Computed values

Compound, Space group, Functional, Remark, Result
Mn2Au4Pd3, #12, PET-OMat-S (machine-learned potential), not the ground state, unit cell volume (Z = 2) 293.4 Å³
chalcopyrite CaGeN2, -, HSE06, -, unit cell volume 210.4 Å³; number of atoms in the cell 16
L12 ScAl3, -, r²SCAN, -, unit cell volume 68.20 Å³; number of atoms in the cell 4; volume per atom 17.05 Å³
VW4N5, #187, PBE, -, unit cell volume 100.6 Å³; number of formula units Z 1
LaCu3Sb2, #164, r²SCAN+rVV10, -, unit cell volume (6 atoms) 119.9 Å³
AcNiC2, #38, PBEsol, -, unit cell volume (8 atoms) 116.3 Å³
CsCl-type NiHf, -, mBEEF, -, unit cell volume 30.77 Å³; number of atoms in the cell 2
BeCN2, #36, r²SCAN, -, unit cell volume (Z = 4) 121.0 Å³
AgTh2Nb3O12, C2/c, r²SCAN, -, unit cell volume (Z = 4) 967.0 Å³
Rb2Au6SiGe, #160, PET-OMat-S (machine-learned potential), -, unit cell volume (hexagonal axes) 745.4 Å³; number of formula units Z 3
BiScO3, #161, PBEsol, -, unit cell volume (hexagonal axes) 404.5 Å³; number of atoms in the cell 30
Ruddlesden-Popper Ba2ZrO4, #139, r²SCAN, -, unit cell volume (14 atoms) 237.3 Å³; volume per atom 16.95 Å³